Within r²SCAN+rVV10, tetragonal O1 Se1 Tl1 Y1 (space group P4/nmm) is found to have a cell volume of 174.9 Å³ and a number of atoms in the cell of 8. Within r2SCAN, tetragonal Cd2 Hg1 S4 Zn1 (space group P-42m) is found to have a unit cell volume of 191.5 Å³ and a number of atoms in the cell of 8.